DFT results

According to r2SCAN, CsPbVO4 (P2_1/m, no. 11) has a mean electron effective mass of 4.40 electron masses.